At the PBEsol level, Cu2O24P6TeTi3 (R3, #146) shows a volume of the conventional unit cell (hexagonal axes, 108 atoms) of 1371 Å³.
At the MACE-MPA-0 (machine-learned potential) level, sodium ozonide (NaO3) (P21, #4) shows a cell volume V (8 atoms) of 119.6 Å³ and a volume per atom of 14.95 Å³.
According to r2SCAN+rVV10, Cu16Mg8FeSn7Te32 (I-42m) has a volume of the unit cell (128 atoms) of 3744 Å³.
According to Stillinger-Weber (force field), SSe3Zn4 (P3m1, #156) has a cell volume V of 176.6 Å³, a number of formula units Z of 1 and a volume per atom of 22.07 Å³.
At the r2SCAN level, HfNW2 (I4/mmm, #139) shows a unit-cell volume (Z = 6) of 332.4 Å³ and a volume per atom of 13.85 Å³.
At the r2SCAN level, AgBi4F13 (I-4, #82) shows a volume of the unit cell of 499.7 Å³, a number of atoms in the cell of 36 and a volume per atom of 13.88 Å³.
At the PBEsol level, Co4Sc3Sn (R-3m, #166) shows a cell volume (hexagonal axes, Z = 3) of 346.3 Å³.
According to r2SCAN, CdIn2SiN4 (Pmn21) has a unit cell volume of 218.2 Å³ and a number of atoms in the cell of 16.
According to LDA, boron nitride (BN) (F-43m, #216) has a cell volume V (Z = 4) of 46.00 Å³.
According to PBEsol, As2In5N2Sb (R3m, #160) has a unit-cell volume (hexagonal axes) of 711.5 Å³, a number of atoms in the cell of 30 and a volume per atom of 23.72 Å³.
According to PBE, GeN8Si2Sn2Zr (Pm, #6) has a volume of the unit cell of 198.0 Å³ and a number of atoms in the cell of 14.
At the Tersoff (force field) level, ordered Ge0.25Si0.75 (P-4m2, #115) shows a unit cell volume (4 atoms) of 82.56 Å³ and a volume per atom of 20.64 Å³.
At the PBE level, ordered Zr0.5Hf0.5N (P-6m2, #187) shows a volume of the conventional unit cell (4 atoms) of 47.77 Å³.
At the SG4 level, Cu4NbPt (F-43m, #216) shows a cell volume (24 atoms) of 304.7 Å³.
According to GFN1-xTB (tight binding), AsGaIn2P2 (I-4m2, #119) has a volume of the unit cell (12 atoms) of 302.2 Å³.
According to HSE06, GaMg2N4P (I-4, #82) has a volume of the conventional unit cell of 175.0 Å³ and a number of atoms in the cell of 16.
At the HSE06 level, Ge3P5 (Cm) shows a unit-cell volume of 825.3 Å³ and a number of formula units Z of 4.
At the PBEsol level, Sr2SnP2 (Immm) shows a volume of the unit cell of 247.0 Å³, a number of atoms in the cell of 10 and a volume per atom of 24.70 Å³.
At the r2SCAN+D3(BJ) level, Ga2IrTi5 (I4/mmm, #139) shows a volume of the unit cell (Z = 2) of 242.8 Å³.
At the PBEsol level, Pd2B (I4/mcm) shows a unit cell volume (Z = 4) of 138.6 Å³.
At the PBEsol level, TbAgTe2 (P-421m) shows a unit cell volume (Z = 2) of 228.0 Å³.
According to r2SCAN+U, K2NpSnO6 (Fm-3m) has a unit-cell volume (40 atoms) of 564.8 Å³.
According to r2SCAN, Ag4Al3Ca2Ga (P-4m2, #115) has a unit cell volume of 206.1 Å³ and a number of formula units Z of 1.
According to r2SCAN+rVV10, BaMg2Se4Zn (Cmcm, #63) has a cell volume V (32 atoms) of 769.6 Å³.